At the r2SCAN level, Hf4AsP3 (R-3m, no. 166) shows a minimum Hf–P interatomic distance of 2.57 angstrom and a minimum Hf–As interatomic distance of 2.74 angstrom. At the r2SCAN level, Sc4Nb2In3N3 (C2/c) shows a minimum Nb–N interatomic distance of 2.16 angstrom, a minimum Sc–N interatomic distance of 2.19 angstrom and an In–In nearest-neighbor distance of 3.05 angstrom.